formula  symmetry  method  unit cell volume [Å³]  number of atoms in the cell
CaZrB4  P6/mmm, #191  PBEsol  65.89  6